First-principles data

amorphous Ge41Si25Se29S5 by r²SCAN+rVV10 (remark: a learned potential made the glass) -> vibrational entropy at 300 K 3.93 k_B per atom, zero-point energy 37.9 meV/atom
amorphous silicon sodium oxide (Si₀.₈₄Na₀.₁₆O₁.₇₆) by r²SCAN+rVV10 (remark: a learned potential made the glass) -> vibrational entropy at 300 K 1.85 k_B per atom, zero-point energy 99.4 meV/atom